First-principles data

Rb<sub>2</sub>Ni<sub>2</sub>ZrSe<sub>4</sub> [P-1] by DFT-r2SCAN → cell volume V (Z = 1) 217.8 Å³
CsAc(SeO<sub>3</sub>)<sub>2</sub> [C2/c] by DFT-r2SCAN → cell volume V 786.4 Å³, number of formula units Z 4
Ti2Li [I4/mmm] by DFT (LDA) → cell volume V 100.6 Å³, number of formula units Z 2
Ag<sub>3</sub>GeSe<sub>2</sub>S<sub>2</sub> [C2] by DFT-r2SCAN → cell volume V 382.9 Å³, number of atoms in the cell 16, volume per atom 23.93 Å³
Ta<sub>5</sub>Zn [P-62m] by DFT-PBEsol → cell volume V (Z = 1) 104.3 Å³
ScRhCuSi<sub>2</sub> [F222] by DFT-PBEsol → cell volume V (Z = 4) 294.2 Å³
P4O8 [C2/c] by HSE06+D3 → cell volume V 645.1 Å³, number of atoms in the cell 48
Tl<sub>2</sub>HfBr<sub>2</sub>I<sub>4</sub> [C2/m] by DFT-r2SCAN → cell volume V 691.4 Å³, number of formula units Z 2
Ir<sub>4</sub>Co<sub>5</sub> [I4/mmm] by DFT-r2SCAN → cell volume V (Z = 2) 224.5 Å³
hexagonal LiO by DFT-r2SCAN → cell volume V 63.29 Å³, number of atoms in the cell 8
Rb<sub>24</sub>Pb<sub>7</sub>MnF<sub>48</sub> [P-1] by DFT-r2SCAN → cell volume V 1623 Å³, number of atoms in the cell 80
RbBe<sub>2</sub>CN<sub>3</sub> [Pmma] by r2SCAN+rVV10 → cell volume V (Z = 2) 192.5 Å³
RbNbO<sub>3</sub> [P4<sub>2</sub>/m] by DFT-r2SCAN → cell volume V 345.0 Å³, number of atoms in the cell 20
BaFe<sub>2</sub>NbO<sub>6</sub> [R3] by SevenNet-0 (machine-learned potential) → cell volume V (hexagonal axes) 400.6 Å³, number of formula units Z 3, volume per atom 13.35 Å³
Na<sub>3</sub>CeY<sub>2</sub>S<sub>6</sub> [C2/m] by DFT-r2SCAN → cell volume V (Z = 2) 561.8 Å³
Mn2FeSi [I4/mmm] by DFT-r2SCAN → cell volume V (16 atoms) 194.1 Å³
Zr<sub>4</sub>WGe<sub>3</sub> [I4/mcm] by vdW-DF3-opt1 → cell volume V (32 atoms) 578.0 Å³
CuGaAl [F-43m] by mBEEF → cell volume V (Z = 4) 186.8 Å³
Cd<sub>2</sub>SeTe [P-4m2] by SevenNet-0 (machine-learned potential) → cell volume V 132.3 Å³, number of formula units Z 1
Ir<sub>3</sub>RhAl<sub>4</sub> [I4/mmm] by DFT-r2SCAN → cell volume V (Z = 2) 213.8 Å³
Mg<sub>2</sub>Mo<sub>3</sub>O<sub>8</sub> [R3m] by DFT-r2SCAN → cell volume V (hexagonal axes, 39 atoms) 441.9 Å³
Sc<sub>2</sub>RuAu [P4/mmm] by PET-OMAD-S (machine-learned potential) → cell volume V 69.20 Å³, number of atoms in the cell 4
CaNbO<sub>3</sub> [R-3c] by SevenNet-0 (machine-learned potential) → cell volume V (hexagonal axes, 30 atoms) 384.3 Å³
SrYF<sub>5</sub> [C2/c] by r2SCAN+rVV10 → cell volume V (28 atoms) 374.9 Å³